Simulation summary

| crystal | space group | theory | conventional cell volume [Å³] | number of formula units Z |
|---|---|---|---|---|
| magnesium cadmium oxide MgCdO$_2$ | I-42d | PBEsol | 220.9 | 4 |